Computed values

At the r2SCAN+rVV10 level, rhombohedral RhLi3Si (R3m, rhombohedral) shows a mass density of 3.78 g/cm3, a cohesive energy of 3.54 eV/atom and a DOS(E_F) of 0.326 per eV per atom.

At the r2SCAN+rVV10 level, Ba3MgS3Cl2 (P63/mcm) shows a mass density of 4.37 g/cm3, an E_compound − E_competing phases of 30 meV/atom and a cohesive energy of 4.71 eV/atom.

According to r2SCAN meta-GGA, monoclinic PtNiCo4 (C2, monoclinic) has a mass density of 11.67 g/cm3, a cohesive energy of 4.90 eV/atom and a DOS(E_F) of 0.931 per eV per atom.

At the r2SCAN meta-GGA level, rhombohedral Ca4S3F2 (R-3m, rhombohedral) shows a mass density of 2.74 g/cm3, an E_compound − E_competing phases of 22 meV/atom and a cohesive energy of 5.14 eV/atom.

According to r2SCAN+U, orthorhombic bismuth ferrite (Ima2, orthorhombic) has a mass density of 8.24 g/cm3 and an E_compound − E_competing phases of 11 meV/atom. As measured, BiFeO3 (R3c) has a density of 8.38 g/cm³ (bulk).

According to r2SCAN+rVV10, SrCr2O4 (P21/m) has a mass density of 4.91 g/cm3 and a cohesive energy of 5.70 eV/atom.

According to r2SCAN meta-GGA, cubic PtBiSe (P213, cubic) has a mass density of 11.66 g/cm3, an E_compound − E_competing phases of -22 meV/atom, a cohesive energy of 3.89 eV/atom and a DOS(E_F) of 0.47 per eV per atom.

At the r2SCAN meta-GGA level, tetragonal calcium phosphide (I-42d, tetragonal) (without spin polarization) shows a mass density of 2.24 g/cm3 and a cohesive energy of 3.60 eV/atom. Experiment gives Ca3P2 (tetragonal) a density of 2.51 g/cm³ (288 K).

At the r2SCAN+U level, hexagonal nickel(II) oxide (P63/mmc, hexagonal) shows a mass density of 6.72 g/cm3 and an E_compound − E_competing phases of 79 meV/atom. As measured, NiO (cubic, Fm-3m) has a density of 6.67 g/cm³ (298 K).

According to r2SCAN meta-GGA, rhombohedral PdHgF6 (R-3, rhombohedral) has a mass density of 6.30 g/cm3, an E_compound − E_competing phases of -44 meV/atom and a cohesive energy of 2.77 eV/atom.

At the r2SCAN meta-GGA level, hexagonal GaPtY (P-62m, hexagonal) shows a mass density of 10.01 g/cm3, an E_compound − E_competing phases of 35 meV/atom, a cohesive energy of 5.38 eV/atom and a DOS(E_F) of 0.74 per eV per atom.

According to r2SCAN+rVV10, trigonal SnGaBa (P3m1, trigonal) has a mass density of 5.74 g/cm3, an E_compound − E_competing phases of 10 meV/atom, a cohesive energy of 3.59 eV/atom and a DOS(E_F) of 0.43 per eV per atom.

At the r2SCAN meta-GGA level, cubic lanthanum trihydride shows a mass density of 5.45 g/cm3, an E_compound − E_competing phases of -30 meV/atom and a cohesive energy of 3.41 eV/atom. Experiment gives it a density of 5.36 g/cm³ (cubic, 298 K).

According to r2SCAN meta-GGA, rhombohedral ScNa2IO6 (R-3, rhombohedral) has a mass density of 4.47 g/cm3, an E_compound − E_competing phases of -47 meV/atom and a cohesive energy of 4.26 eV/atom.

At the r2SCAN+rVV10 level, orthorhombic PO2 (Cmc21, orthorhombic) shows a mass density of 2.73 g/cm3, an E_compound − E_competing phases of 49 meV/atom and a cohesive energy of 5.05 eV/atom. In experiments on PO2 (phase not stated), the density is 2.54 g/cm³ (single crystal, 296 K).

According to r2SCAN+rVV10, trigonal Ta2Zn2Mg2O9 (P-3c1, trigonal) has a mass density of 7.07 g/cm3, an E_compound − E_competing phases of 20 meV/atom and a cohesive energy of 6.03 eV/atom.